Simulation summary

formula & space group & case & functional & τ$_{shear}$ [GPa] \\
\hline
LiNb$_{13}$O$_{33}$ & C2/m, monoclinic & shear strain of +0.75% between the [100] and [010] directions & DFT (r2SCAN) & 0.131 \\